Calculated properties

1. ZnAgKS2 in P2/c, No. 13: r2SCAN meta-GGA ⟨d⟩ from the Zn site to its 4 NNs 2.374 Å